Calculated properties

## CaLa2Si2 (space group No. 127)
r2SCAN results
reflectance at 450 nm: 47 %
reflectance at 550 nm: 48 %
reflectance at 633 nm: 53 %
reflectance at 650 nm: 53 %